| compound | space group | case | functional | remark | result |
|---|---|---|---|---|---|
| Ga₄AgNi₃La₂ | P4̄m2 | - | DFT-r2SCAN | - | plasma frequency 4.12 eV; Fermi velocity vF (rms) 4.00 ×10⁵ m/s; bulk resistivity × electron mean free path 12.2 ×10⁻¹⁶ Ω m²; minimum plasma energy ħω_p 3.05 eV; largest principal plasma frequency 4.56 eV; ρ0λ along the best axis 9.70 ×10⁻¹⁶ Ω m² |
| IrPTe | P2₁3 | - | DFT-HSE06 | - | lowest optical phonon frequency at Γ (imaginary shown as negative) 114.0 1/cm |
| PtPdNiFe | I4̄m2 | - | DFT-r2SCAN | - | intensity reflection coefficient at 450 nm 66 %; intensity reflection coefficient at 550 nm 67 %; intensity reflection coefficient at 633 nm 68 %; intensity reflection coefficient at 650 nm 68 % |
| Fm-3m Al(110) on R-3 In6WO12(11-20), fit 3 | - | - | r2SCAN+rVV10 with HSE06 band edges | this method failed a lab check: a barrier's change between two metals on one substrate | n-type barrier height 0.000554 eV; p-type barrier height 3.72 eV |
| ZnBa₃ON₂ | P4/mmm | - | r2SCAN + spin-orbit coupling | The undoped crystal's own electrons and holes change the coefficient by 10 μV/K or more up to 10¹⁸ per cm³ at 600 K and up to 10¹⁹ at 900 K, and the second set's often at heavier doping and lower temperature too. Those values, of which some even have their sign reversed, hang on the gap, and on giving electrons and holes the same relaxation time. r2SCAN usually makes a gap too narrow. HSE06 gives these bands a gap of 1.21 eV | intrinsic σ/τ at 300 K 1.8e-05 ×10¹⁸ per Ω m s; intrinsic σ/τ at 600 K 0.022 ×10¹⁸ per Ω m s; intrinsic σ/τ at 900 K 0.33 ×10¹⁸ per Ω m s |
| La₂SrO₄ | Fd3̄m | Cl(O) defect, Δμ at the growth limit of lowest defect ΔHf | r2SCAN with HSE06 band edges | further charges may be stable | defect formation energy E^f for a mid-gap Fermi level -0.86 eV |
| Sb₃AlN₃P | P3m1 | - | DFT-HSE06 | - | lowest optical phonon frequency at Γ (imaginary shown as negative) 44.40 1/cm |
| Cu₃LaO₄ | Pm3̄n | - | DFT-r2SCAN | - | E_form -1.58 eV per atom |
| Ir₄PdV | C2/m | - | MACE-MPA-0 (machine-learned potential) | - | E_form -0.17 eV per atom |
| Pt₅Se₄ | P2₁/c | - | DFT-r2SCAN | - | C44 59.0 GPa; C55 40.3 GPa; C66 98.0 GPa; C15 2.4 GPa; C25 4.7 GPa; C35 2.3 GPa |
| Ti₃Pb₂O₈ | C2/m | (1 1 0)-oriented surface, top layer O, then O and Pb, from the bulk band edges | r2SCAN+rVV10 | - | VBM depth below vacuum 5.12 eV |
| ZnAuY | Pnma | - | DFT-r2SCAN | - | ε2 at 3 eV excluding the intraband (Drude) term 7.6; ε2 at 5 eV excluding the intraband (Drude) term 7.5 |
| Np₃Te₄ | I4̄3d | - | r2SCAN+rVV10 | - | ρ 9.63 g/cm^3; atomization energy per atom 4.89 eV per atom; D(EF) 0.56 per eV per atom |
| Fe5O8 | C2/m | - | r2SCAN+U | - | mean on-site force constant Φii of Fe 273 N/m; mean on-site force constant Φii of O 199 N/m |
| amorphous Al₀.₈Sc₀.₂O₀.₉₁N₀.₃₉/GaN interface | - | - | r2SCAN with hybrid band edges | a learned potential made the glass | valence band discontinuity (barrier for holes from GaN into Al₀.₈Sc₀.₂O₀.₉₁N₀.₃₉) 0.466 eV |
| Zn₃RhSc₄ | Pmmm | - | DFT-r2SCAN | - | bulk resistivity times mean free path along the axis where the product is largest 15.5 ×10⁻¹⁶ Ω m² |
| In₃Pd₄Sc | I4/mmm | - | DFT-r2SCAN | - | DOS at EF 0.33 per eV per atom |
| CuV₁₂Ge₃ | Pmmm | - | DFT-r2SCAN | - | shear modulus 79.6 GPa; elastic modulus 206 GPa; Poisson ratio (ν) 0.29; ρ 6.96 g/cm^3; bulk modulus of elasticity 164 GPa; universal anisotropy 0.17 |
| NbW3Mo2 | Imma | (110) surface, 6.1 Å film | HISS | - | computed energy band gap 0.00 eV |
| Li₅NAt₂ | Immm | - | DFT-r2SCAN | - | ΔE_hull 0.0 meV/atom; ρ 4.46 g/cm^3; formation energy with SOC -0.770 eV per atom |
| schmitterite (UTeO₅) | Pbcm | - | r2SCAN+rVV10 | - | C44 74.4 GPa; C55 12.5 GPa; C66 33.4 GPa |
| MgCaP₂O₇ | P1̄ | Vac(O) defect, 2i site at (0.37, 0.1, 0.66) | DFT-HSE06 | further charges may be stable | E(2+/0) - E_VBM 2.87 eV; E_CBM - E(2+/0) 4.35 eV |
| SnAl₂Sr₆ | Immm | - | DFT-r2SCAN | - | E_form -0.28 eV per atom |
| Nb(110)/Ta₃N₅(110) (pseudobrookite type) | - | - | r2SCAN+rVV10 with HSE06 band edges | - | n-type barrier height 0.24 eV |